{"formula": "O3-cobalt(IV) oxide", "case": "two-dimensional (2D) nanosheet, 1 layer", "xc": "PBEsol+DMFT", "largest lasting moment of a d shell in the paramagnet [μB]": 0.694, "largest instantaneous moment of a d shell [μB]": 1.560, "mass enhancement of the quasiparticles": 1.982}
{"formula": "strontium metavanadate", "sg": "C2/c", "xc": "r²SCAN", "bulk over shear modulus": 2.68, "longitudinal sound speed [km/s]": 3.83, "transverse sound speed [km/s]": 1.91, "mean sound speed [km/s]": 2.15, "Debye temperature [K]": 245, "minimum lattice thermal conductivity [W/(m K)]": 0.63}
{"formula": "SrSbAsO6", "sg": "P312", "xc": "r²SCAN", "static permittivity": 9.3}
{"formula": "IrUSi", "sg": "Pnma", "case": "+1% biaxial strain in the (001) plane", "xc": "GGA-PBEsol", "net moment [μB/atom]": 0.35}
{"formula": "calcium amidoborane", "sg": "C2", "xc": "r2SCAN+rVV10", "elastic constant (C46) [GPa]": -0.7}
{"formula": "PdPt4Te8", "sg": "R-3m", "xc": "r2SCAN+rVV10", "colour CIELAB (L*)": 78, "colour CIELAB (a*)": 1, "colour CIELAB (b*)": 4, "colour CIELAB (C*)": 4}
{"formula": "I-42d CdGeAs2(100) on I-42d MgGeP2(001)", "xc": "r2SCAN+rVV10 with dielectric-dependent hybrid r2SCAN band edges", "remark": "not checked against measurements", "valence offset (film less substrate) [eV]": 0.75, "conduction offset (film less substrate) [eV]": -1.06}
{"formula": "Ir5Ni4Ta4", "sg": "I4/m", "xc": "r²SCAN", "states at the Fermi level per eV per atom of its element (Ta 5d)": 0.40, "states at the Fermi level per eV per atom of its element (Ni 3d)": 0.58, "states at the Fermi level per eV per atom of its element (Ir 5d)": 0.27}
{"formula": "PdRb2P2", "sg": "Cmcm", "case": "at 300 K", "xc": "r2SCAN+rVV10", "cubic forces at classical thermal displacements percent of harmonic": 22, "four phonon percent of heat carrying phonons scattering": 16, "tunnelling percent of conductivity": 8}
{"formula": "Zn2CdSe3", "sg": "Cc", "case": "P dopant on a Se site", "xc": "the study of a defect (r2SCAN+rVV10, along one configuration coordinate)", "width of the defect's emission band at half its height, at 300 K [eV]": 0.27, "defect's Huang-Rhys factor": 10.1}
{"formula": "InLa3Si", "sg": "Fmm2", "xc": "r²SCAN", "electrons per atom (filled shells, In 5p)": 2.2, "band centre from the Fermi level (filled shells, In 5p) [eV]": -1.30, "electrons per atom (filled shells, Si 3p)": 3.0, "band centre from the Fermi level (filled shells, Si 3p) [eV]": -1.69}
{"formula": "Pd4As", "sg": "P-421c", "xc": "r²SCAN", "states at the Fermi level per eV per atom of its element (Pd 4d)": 0.40, "states at the Fermi level per eV per atom of its element (As 4s)": 0.078, "states at the Fermi level per eV per atom of its element (As 4p)": 0.51}
{"formula": "Cr2PdTl2S6", "sg": "C2/m", "xc": "r²SCAN", "energy above hull [meV/atom]": 29, "cohesive energy [eV/atom]": 3.68, "density [g/cm³]": 5.58, "formation energy with spin-orbit coupling [eV/atom]": -0.659}
{"formula": "V2MoRu3", "sg": "P4/mmm", "case": "neutral Mo vacancy, 24-atom cell", "xc": "r²SCAN", "density of states within about 0.4 eV of the Fermi level [states/eV per atom]": 0.987}
{"formula": "CaB2C2", "sg": "I4/mcm", "xc": "r²SCAN", "vibrational free energy (50 K) [meV/atom]": 115, "vibrational free energy (100 K) [meV/atom]": 114, "vibrational free energy (200 K) [meV/atom]": 110, "vibrational free energy (298 K) [meV/atom]": 101, "vibrational free energy (600 K) [meV/atom]": 47, "vibrational free energy (1000 K) [meV/atom]": -73}
{"formula": "MnLiGe2O6", "sg": "C2/c", "xc": "HSE", "sizes of the largest moments within atomic spheres (Mn) [μB]": 3.28}
{"formula": "D022 Ga3Hf", "sg": "I4/mmm", "xc": "r²SCAN", "states at the Fermi level [per eV per atom]": 0.24}
{"formula": "KTl2TaBr8", "sg": "P-1", "xc": "r2SCAN+rVV10", "energy above hull [meV/atom]": 55, "cohesive energy [eV/atom]": 3.29, "density [g/cm³]": 5.17, "formation energy with spin-orbit coupling [eV/atom]": -1.106}
{"formula": "amorphous 67.5HfO2·22.5Al2O3·9.9La2O3", "xc": "r2SCAN+rVV10", "remark": "a learned potential made the glass; this method failed its lab check; its conductivities tend to be low", "Allen-Feldman thermal conductivity at 300 K [W/(m K)]": 0.797, "thermal diffusivity at 300 K [mm²/s]": 0.325}
{"formula": "RhNiCo6", "sg": "P-6m2", "xc": "r²SCAN", "shear modulus [GPa]": 88.7, "Young's modulus [GPa]": 236, "Poisson ratio": 0.33, "density [g/cm³]": 9.59, "hydrostatic bulk modulus [GPa]": 228, "universal anisotropy index": 0.36}
{"formula": "CuRe2O8·4H2O", "sg": "P-1", "xc": "HSE", "sizes of the largest moments within atomic spheres (Cu) [μB]": 0.80}
{"formula": "R-3c LaAlO3(10-14) on Pnma SrTa2O6(100)", "xc": "r2SCAN+rVV10 with HSE06 band edges", "valence offset (film less substrate) [eV]": 0.55, "conduction offset (film less substrate) [eV]": 0.99}
{"formula": "Pa3Rh3Sb4", "sg": "I-43d", "case": "interstitial H", "xc": "r2SCAN with HSE06 band edges", "zero phonon line (hole capture at charge 0) [eV]": 0.62, "relaxation energy (hole capture at charge 0) [eV]": 0.06, "emission peak if radiative (hole capture at charge 0) [eV]": 0.56, "emission width at 300 K (hole capture at charge 0) [eV]": 0.13}
{"formula": "GaAg2KF6", "sg": "P21/c", "xc": "r²SCAN", "mean Bader charge (K) [e]": 0.89, "mean Bader charge (Ag) [e]": 0.79, "mean Bader charge (Ga) [e]": 2.19, "mean Bader charge (F) [e]": -0.78}
{"formula": "VO3H", "sg": "P21/m", "xc": "r2SCAN+rVV10", "calculated least direct gap [eV]": 2.44}
{"formula": "ZrCu3LiSe4", "sg": "P-43m", "xc": "r²SCAN", "electron density of states mass [m_e]": 2.0, "effective density of conduction states at 300 K [per cm³]": 7.3e+19, "distance to the next conduction band [eV]": 0.27, "hole mass [m_e]": 1.1, "hole density of states mass [m_e]": 2.7, "effective density of valence states at 300 K [per cm³]": 1.1e+20}
{"formula": "ZnCsSb", "sg": "P63/mmc", "xc": "SevenNet-0+D3(BJ) (machine-learned potential)", "energy of formation [eV/atom]": -0.36}
{"formula": "NiMnO2F2", "sg": "P2/c", "case": "(010) surface, ending in 2 F over Ni", "xc": "r2SCAN+U", "surface energy [J/m2]": 0.79}
{"formula": "YTlNa2F8", "sg": "Pmmm", "xc": "r²SCAN", "electron mass (along a) [m_e]": 0.73, "electron mass (along b) [m_e]": 1.1, "electron mass (along c) [m_e]": 1.1}
{"formula": "Ca2La2MgTi3O12", "sg": "P1", "xc": "r²SCAN", "field gradient Vzz (Mg) [×10²¹ V/m²]": -0.30, "field gradient's asymmetry (Mg)": 0.93, "quadrupole coupling size (Mg) [MHz]": 1.46, "highest NQR line (Mg) [MHz]": 0.391}
{"formula": "Zn4FeTi5", "sg": "P4/mmm", "xc": "r²SCAN", "interband ε2 (0.5 eV)": 38, "interband ε2 (0.75 eV)": 38, "interband ε2 (1 eV)": 31, "interband ε2 (1.25 eV)": 28, "interband ε2 (1.5 eV)": 26, "interband ε2 (2 eV)": 22}
{"formula": "ZnAg5Mg4", "case": "film with its surfaces parallel to the (110) planes, about 9 Å thick, with In for the outermost Mg", "xc": "r²SCAN", "work function [eV]": 4.45}